Task: estimate the HSE06 hybrid DFT result for a vacancy of O next to interstitial H in theta-Al2O3 in C2/m.
Answer: total spin moment for q = +3 0 μ_B and total spin moment for q = -1 0 μ_B

Task: estimate the HSE06 hybrid DFT result for N on O's site in alpha-quartz GeO2 in P3121 (remark: the host may rearrange around N_O(+2)).
Answer: total spin moment for q = +2 1 μ_B